Simulation summary

[HSE06] C14H14O2S2 (C2/c): calculated energy band gap = 3.95 eV